Computed values

monoclinic MgSbF5 (C2/c) by an optimally tuned hybrid (PBE-based, with a spin-orbit correction) => offset of the lowest direct gap above the band gap, calculated with the optimally tuned hybrid 0.01 eV
tetragonal MgZrN2 (I41/amd) by an optimally tuned hybrid (PBE-based, with a spin-orbit correction) => offset of the lowest direct gap above the band gap, calculated with the optimally tuned hybrid 0.00 eV
Zn3SeS2 (Cc) by an optimally tuned hybrid (PBE-based, with a spin-orbit correction) => offset of the lowest direct gap above the band gap, calculated with the optimally tuned hybrid 0.00 eV